antifluorite Na₂S
functional: PBEsol
length of lattice vector a: 6.492 Å
theoretical density: 1.894 g/cm3
mean nearest-neighbor separation: 2.811 Å
shortest S–neighbor distance in the first coordination shell: 2.811 Å
maximum distance from S to its first-shell neighbors: 2.811 Å
observed: a = 6.53 Å (fluorite, X-ray diffraction), density = 1.86 g/cm³ (printed as specific gravity)

Mo₂S₃Te (P3m1, no. 156), -4.5% (0001) biaxial strain, out-of-plane dimension fixed
functional: vdW-DF2
theoretical minimum direct band gap: 1.006 eV

NBrCl₂ (Pmm2, no. 25)
functional: r2SCAN+D4
ν_NQR(⁷⁹Br): 474.96 MHz

La₄Cu₃ReO₁₂ (Pmmn, no. 59)
functional: r2SCAN
remark: the magnetic order is undecided
largest local moment: 0.44 μ_B
saturation magnetization: 0.08 T
energy advantage of parallel spin alignment over the best alternative arrangement: 0.0 meV per magnetic atom

InCu₃O₂ (R3̄m, no. 166), neutral Cu vacancy (VCu), simulation box of 24 atoms
functional: r2SCAN
remark: doubtful
average DOS within approximately ±0.4 eV of the Fermi level: 0.153 states/eV per atom

Na3Tl4Pb (I-42d)
functional: r2SCAN
theoretical density: 8.11 g/cm3
signed distance to the hull of all other phases (positive above): 44 meV atom⁻¹
cohesive energy Ec: 1.91 eV/atom
D(EF): 0.44 per eV per atom

CaBe2Ge2-type PrIr₂Si₂
functional: PBEsol, at 300 K with vibrations
atomic volume at room temperature with phonon contributions (PBEsol): 17.17 Å³/atom

Li₂NiH₅ (P4/mmm, no. 123)
functional: r2SCAN
E_f: -0.28 eV/atom